DFT results

According to MACE-MPA-0 (machine-learned potential), Mo2CoB2 (#71) has a V/N of 10.3 Å3/atom.
At the r²SCAN+rVV10 level, Bi2In2Se5 (#164) shows an optical dielectric constant (real part, 633 nm) of 15 and an optical dielectric constant (imaginary part, 633 nm) of 20.
According to DFT-HSE06, a (010)-oriented surface of Cu2HgIn2S5 (#8) (3.9-Å-thick slab) has a calculated lowest direct bandgap of 1.852 eV.
At the DFT-HSE06 level, SrLa2S2F4 (I4/mmm) shows an ε∞ of 3.97, a RI of 1.99, a birefringence magnitude of 0.263, a normal-incidence reflectance below the band gap of 0.110 and an electronic part of the polarisability (αel) of 19.3 Å³ per formula unit.
According to DFT-r2SCAN, Nb3V3Sn2 (#155) has a spontaneous magnetization of 0.21 T and a spin polarization at EF of -45 %.
According to DFT-r2SCAN, Ni4Si (#87) has an average net Bader charge per Ni atom of -0.10 e and an average net Bader charge per Si atom of 0.40 e.
According to PET-OMAD-S (machine-learned potential), In4BP5 (#160) (same cell size and shape as Ga4BP5) has a min. optical phonon freq. at Γ (imag. as negative) of -46.81 cm-1.
According to DFT-r2SCAN, Tl4PbU3O12 (#229) has a ΔHf of -2.39 eV atom⁻¹.
At the DFT-r2SCAN level, NdCr2Si2 (#139) shows a chromium electric field gradient (Vzz) of 1.32 ×10²¹ V/m², a quadrupole asymmetry parameter for chromium of 0.00, a Cr NQCC (absolute value) of 4.79 MHz, a max. NQR freq. (Cr) of 2.40 MHz, a silicon electric field gradient (Vzz) of 2.46 ×10²¹ V/m² and a quadrupole asymmetry parameter for silicon of 0.00.
According to DFT-r2SCAN, germania (GeO2) (#70) has an average net Bader charge per Ge atom of 2.61 e and an average net Bader charge per O atom of -1.31 e.
According to r²SCAN + SOC, NaSnP (#156) has a valence-band spin splitting Δv of 17 meV and a conduction-band spin splitting Δc of 45 meV.
According to DFT-PBEsol, a (112)-oriented surface of Fe5AlSi4 (#123) (NM calculation) has a WF of 4.86 eV.
At the DFT-HSE06 level, TiCoPdGa (#216) shows a calculated bandgap of 0.00 eV.
At the r²SCAN with HSE06 band edges level, V_{Zr} in Zr2ON2 (#1) (1a site at x = 0.79, y = 0.32, z = 0.04, growth conditions giving the lowest defect formation energy) (remark: further charges may be stable) shows a formation energy E_f of the defect with charge +4 for a Fermi level at the top of the valence band of 2.78 eV, a formation energy E_f of the defect with charge +3 for a Fermi level at the top of the valence band of 3.79 eV, a formation energy E_f of the defect with charge +2 for a Fermi level at the top of the valence band of 4.82 eV, a formation energy E_f of the defect with charge +1 for a Fermi level at the top of the valence band of 6.13 eV, a formation energy E_f of the defect with charge 0 for a Fermi level at the top of the valence band of 7.59 eV and a formation energy E_f of the defect with charge -1 for a Fermi level at the top of the valence band of 9.26 eV.
At the r²SCAN+U+rVV10 level, Tl2NiCl2F2 (#12) shows an energy above hull (E_hull) of 45 meV per atom, a crystal density of 6.56 g/cm3 and an E_form (SOC) of -1.548 eV atom⁻¹.
At the DFT-r2SCAN level, Sc2Te (#62) shows an average net Bader charge per Sc atom of 0.95 e and an average net Bader charge per Te atom of -1.81 e.